Calculated properties

## hexagonal WN (10-12) on top of orthorhombic ZnSb (100)
r2SCAN+rVV10 results
shortest distance across: 2.66 Å

## Pnma NiGe(101) on P63/mmc InSe(0001)
r2SCAN+rVV10 results
shortest distance across: 2.36 Å
interface dipole: -0.13 eV